First-principles data

Q: What does HSE06 + spin-orbit coupling give for holes in KHTeOF4 in P2_1, monoclinic (remark: The holes are so heavy that they may hop rather than move in bands, which the calculation assumes)?
A: The Seebeck coefficient at 300 K and a carrier concentration of 1e+18 cm⁻³ is 802 μV/K, the Seebeck coefficient at 300 K and a carrier concentration of 1e+19 cm⁻³ is 604 μV/K, the Seebeck coefficient at 300 K and a carrier concentration of 1e+20 cm⁻³ is 405 μV/K and the Seebeck coefficient at 300 K and a carrier concentration of 1e+21 cm⁻³ is 204 μV/K.

Q: What does HSE06 + spin-orbit coupling give for holes in ZrOsSi in Pnma, orthorhombic?
A: The Seebeck coefficient at 300 K and a carrier concentration of 1e+18 cm⁻³ is 75 μV/K, the Seebeck coefficient at 300 K and a carrier concentration of 1e+19 cm⁻³ is 106 μV/K, the Seebeck coefficient at 300 K and a carrier concentration of 1e+20 cm⁻³ is 52 μV/K and the Seebeck coefficient at 300 K and a carrier concentration of 1e+21 cm⁻³ is 57 μV/K.

Q: What does r²SCAN + spin-orbit coupling give for conduction electrons in Ba3AlSb3 in Cmce, orthorhombic (remark: The undoped crystal's own electrons and holes change the coefficient by 10 μV/K or more up to 10¹⁸ per cm³ at 600 K and up to 10¹⁹ at 900 K, and the second set's often at heavier doping and lower temperature too. Those values hang on the gap, and on giving electrons and holes the same relaxation time. r2SCAN usually makes a gap too narrow. HSE06 gives these bands a gap of 0.80 eV)?
A: The Seebeck coefficient at 300 K and a carrier concentration of 1e+18 cm⁻³ is -427 μV/K, the Seebeck coefficient at 300 K and a carrier concentration of 1e+19 cm⁻³ is -236 μV/K and the Seebeck coefficient at 300 K and a carrier concentration of 1e+20 cm⁻³ is -88 μV/K.

Task: estimate the HSE06 + spin-orbit coupling result for holes in Tl2CdSnTe4 in I-42m.
Answer: Seebeck coefficient at 300 K and a carrier concentration of 1e+18 cm⁻³ 398 μV/K, Seebeck coefficient at 300 K and a carrier concentration of 1e+19 cm⁻³ 207 μV/K and Seebeck coefficient at 300 K and a carrier concentration of 1e+20 cm⁻³ 63 μV/K